According to BEEF-vdW, Mg2GaAl2InO8 (space group No. 8) (remark: doubtful: it includes the strain energy of another functional's geometry) has an energy relative to the composition-weighted average of Mg2GaAl3O8 and Mg2GaIn3O8 in their R3m forms of 43.45 meV per atom.